As2Cd (I4122), -0.75% axial strain in the [110] direction by HSE06 -> lowest optical phonon at the zone centre (negative if imaginary) 52.96 cm⁻¹
Lu2Si2O7 (C2/m) by r²SCAN -> specific heat at 300 K 0.364 J/(g K)
BNdO3 (P-1) by r²SCAN (remark: 4f levels left out) -> energy above hull 6 meV/atom, density 5.52 g/cm³
chalcopyrite As2BeSn by HSEsol -> calculated band gap 1.27 eV
AuPZr3 (Cmcm) by r²SCAN -> permittivity at 633 nm (ε1) -5.6, permittivity at 633 nm (ε2) 17
tetragonal ZnSnAs2 (100)/cubic ZnSe (100), fit 2 by r2SCAN+rVV10 with HSE06 band edges (remark: not checked against measurements) -> valence offset (film less substrate) 1.34 eV, conduction offset (film less substrate) -0.35 eV
CaMgZn2Al (I-4m2) by r²SCAN -> density of states within about 0.2 eV of the Fermi level 0.461 states/eV per atom
Ca2Pt3Al9 (Cmcm) by r²SCAN -> rms displacement at 298 K (Ca, a) 0.081 Å, rms displacement at 298 K (Ca, b) 0.077 Å, rms displacement at 298 K (Ca, c) 0.076 Å, rms displacement at 298 K (Pt, a) 0.061 Å, rms displacement at 298 K (Pt, b) 0.063 Å, rms displacement at 298 K (Pt, c) 0.065 Å